DFT results

1. Bi2MgTiO6 in P21/c: DFT-r2SCAN unit cell volume 241.0 Å³, number of formula units Z 2
2. AlInGa2P3As in #8: DFT-HSE06 volume of the unit cell 356.0 Å³, number of formula units Z 2
3. Ta3AlC4 in #65: BLYP unit cell volume 179.6 Å³, number of formula units Z 2
4. Zn3Al in #166: HSE12s unit cell volume (hexagonal axes) 187.9 Å³, number of atoms in the cell 12
5. Ba2SbSnP in #11: DFT-PBEsol volume of the unit cell 364.7 Å³, number of atoms in the cell 10
6. W2MoO9 in #123: DFT-PBE conventional cell volume (Z = 1) 168.5 Å³, volume per atom 14.04 Å³
7. CaFe2O3 in #71: MACE-MPA-0 (machine-learned potential) conventional cell volume 143.0 Å³, number of formula units Z 2
8. NaAgBaFeV2O8 in #156: DFT-PBEsol conventional cell volume 176.8 Å³, number of formula units Z 1, volume per atom 12.63 Å³
9. LaCuIn in P63/mmc: MACE-MPA-0 (machine-learned potential) unit cell volume 147.3 Å³, number of atoms in the cell 6, volume per atom 24.56 Å³
10. Mn2HfSnO6 in #146: r2SCAN+U+rVV10 volume of the conventional unit cell (hexagonal axes) 361.5 Å³, number of formula units Z 3
11. Pd4AuIn3 in P4/mmm: DFT-r2SCAN unit cell volume (8 atoms) 136.3 Å³
12. BiInCl4 in C2/c: r2SCAN+rVV10 conventional cell volume (Z = 4) 804.0 Å³
13. tetragonal perovskite BaTiO3: SevenNet-0 (machine-learned potential) unit cell volume 67.91 Å³, number of formula units Z 1
14. C40 VGe2: PET-OMat-S (machine-learned potential) unit cell volume 133.8 Å³, number of atoms in the cell 9, volume per atom 14.86 Å³
15. Mg3BN3 in #123: DFT (LDA) unit cell volume (7 atoms) 73.65 Å³
16. Mn2S3 in #167: rSCAN (remark: not the ground state; doubtful) conventional cell volume (hexagonal axes, Z = 6) 539.5 Å³